Calculations on monoclinic Pd$_{3}$Co$_{2}$In$_{2}$ in C2/m with MVS yield a spin polarisation near the Fermi level of -58.33 % and a largest spin moment on one atom of 1.946 μB.

With DFT (PBEsol), we obtain for tetragonal Fe$_{2}$Al$_{3}$ in I4/mmm a spin polarisation near the Fermi level of -21.45 %, a shear modulus (Hill average) of 105.6 GPa, a Young's modulus (Hill average) of 261.2 GPa, an elastic constant C11 of 277.4 GPa, an elastic constant C12 of 132.3 GPa and an elastic constant C13 of 114.9 GPa.